Calculated properties

Crystal, Symmetry, Functional, Remark, Result
Al1 Cu1 Hg2 Te4, "Pmn21, orthorhombic", HSE06 + SOC, -, S_undoped(600 K) with DOS scattering -681 μV/K; S_undoped(900 K) with DOS scattering -456 μV/K
Cd1 Hg1 Te2, "Cm, monoclinic", r2SCAN + SOC, "The undoped crystal's own electrons and holes change the coefficient by 10 μV/K or more up to 10¹⁸ per cm³ at 300 K, up to 10¹⁹ at 600 K and up to 10²⁰ at 900 K, and the second set's often at heavier doping and lower temperature too. Those values, of which some even have their sign reversed, hang on the gap, and on giving electrons and holes the same relaxation time. r2SCAN usually makes a gap too narrow. HSE06 gives these bands a gap of 0.45 eV", S_undoped(300 K) with DOS scattering -154 μV/K; S_undoped(600 K) with DOS scattering -77 μV/K; S_undoped(900 K) with DOS scattering -58 μV/K
Bi1 Pr1, "Fm-3m, cubic", r2SCAN + SOC, "The undoped crystal's own electrons and holes change the coefficient by 10 μV/K or more up to 10²⁰ per cm³ at 300 K, up to 10²¹ at 600 K and up to 10²¹ at 900 K, and the second set's often at heavier doping and lower temperature too. Those values, of which some even have their sign reversed, hang on the overlap, and on giving electrons and holes the same relaxation time. r2SCAN can close a real gap. In the DFT code and without spin-orbit coupling, HSE06 gives these bands no gap", S_undoped(300 K) with DOS scattering -7 μV/K; S_undoped(600 K) with DOS scattering -3 μV/K; S_undoped(900 K) with DOS scattering 3 μV/K